First-principles data

- CaLa3C6 (R3c): r2SCAN volume of the unit cell (hexagonal axes) 1023 Å³, number of formula units Z 6
- orthorhombic YbMgSi (Pnma): PBE unit cell volume (12 atoms) 263.6 Å³, volume per atom 21.97 Å³
- tetragonal Ta4WC5 (I4/mmm): r2SCAN unit cell volume (20 atoms) 219.1 Å³
- orthorhombic Rb2CdSn (Cmcm): optB88-vdW conventional cell volume 638.3 Å³, number of atoms in the cell 16